Simulation summary

Calculations on Ce3ZrO8 (space group P4/mmm) with r²SCAN yield a unit cell volume of 153.1 Å³ and a number of atoms in the cell of 12. With MACE-MPA-0+D3(BJ) (machine-learned potential), we obtain for KNbSe<sub>3</sub> (space group R3m) a unit-cell volume (hexagonal axes, 15 atoms) of 399.0 Å³. With RPBE, we obtain for CsAsF<sub>6</sub> (space group R-3) a unit cell volume (hexagonal axes, 24 atoms) of 497.3 Å³. Calculations on LaCo2Bi2O7 (space group Cmc21) with PBE+U yield a conventional cell volume (Z = 4) of 660.0 Å³.